Al4PAs3 (Cm)
functional: GFN1-xTB (tight binding)
volume of the unit cell: 344.5 Å³
number of formula units Z: 2
volume per atom: 21.53 Å³

monoclinic WSiAs (C2/m)
functional: r²SCAN+rVV10
cell volume (Z = 4): 192.7 Å³

tetragonal Tm2CuSb4 (P-4m2)
functional: DFT (r2SCAN)
unit cell volume (Z = 1): 171.7 Å³

tetragonal Sc2Pd2In (P4_2/mnm)
functional: DFT (r2SCAN)
conventional cell volume: 379.6 Å³
number of formula units Z: 4
volume per atom: 18.98 Å³